Calculated properties

formula	space group	case	theory	remark	result	experiment
Hf$_3$H$_2$S$_2$	R$\bar{3}$m, no. 166	-	DFT-PBEsol	-	ΔE$_f$ -1.12 eV per atom	-
HfZrSe$_4$	P$\bar{3}$m1, no. 164	temperature: 300	Boltzmann equation in PET-MAD, on a structure that the potential relaxed and DFT didn't	-	relative coherence contribution to the lattice thermal conductivity at 300 K (BTE, machine-learned potential) 1 %; Γ$_{4ph}$/Γ$_{total}$ of heat-carrying modes (300 K, BTE, ML potential) 9 %; Λ at κ$_{cum}$/κ$_L$ = 0.5 (MLP-based phonon BTE, 300 K) 55.1 nm	-
SrTa$_2$N$_4$	P2/m, no. 10	-	DFT-r2SCAN	-	average volume per atom 14.6 Å^3/atom	-
Sc$_3$IrAl$_3$Si$_2$	P$\bar{6}$2m, no. 189	-	DFT-PBE	-	ΔE$_f$ -0.87 eV per atom	-
Ba$_3$FeRuO$_7$	I4mm, no. 107	-	DFT-HSE06	-	electronic band gap at the HSE06 level 0.00 eV	-
CsGaSe$_2$	C2/c, no. 15	-	DFT-r2SCAN	-	theoretical density 4.28 g/cm^3; energy relative to the most stable decomposition products 13 meV/atom; cohesion energy 3.31 eV per atom	-
CuCrF$_6$	P2/c, no. 13	-	r2SCAN+U	-	maximum local magnetic moment 2.22 μB; J$_s$ 0.00 T	-
SrZn$_2$Ga$_2$	I4/mmm, no. 139	-	DFT-r2SCAN	-	magnetization M 0.00 Bohr magnetons per atom	-
hcp Re	P63/mmc	at 6 GPa	PET-OMAD-S (machine-learned potential)	without LO-TO splitting	highest Γ-point phonon frequency 159 cm-1	-
TlF$_3$ (thallium(III) fluoride)	P6$_3$/m, no. 176	-	DFT-HSE06	-	calculated minimum direct band gap 3.73 eV; theoretical density 8.30 g/cm^3; energy relative to the most stable decomposition products 64 meV/atom	TlF3 (Pnma): density 8.65 g/cm³ (298 K)
TiHfCN	P4/mmm	-	DFT-PBEsol	-	DOS near E$_F$ (about ±0.2 eV) 0.280 states/eV per atom; mean magnitude of the group velocity on the Fermi surface 6.918 10⁵ m/s; modulus of rigidity (Hill average) 197.5 GPa; Young's modulus (Voigt–Reuss–Hill average) 477.1 GPa; C$_{11}$ 550.6 GPa; C$_{12}$ 184.5 GPa	-
NbPt	Pmma	-	DFT-r2SCAN	-	transport spin polarization (negative if minority spins dominate) 0.0 %; lowest Drude plasma frequency in any crystal direction 3.82 eV; ħω_p (largest principal component) 5.63 eV; ρλ 12.8 10⁻¹⁶ Ω m²; minimum ρλ over the transport axes 8.5 10⁻¹⁶ Ω m²; (ρλ)_max (worst axis) 17.5 10⁻¹⁶ Ω m²	-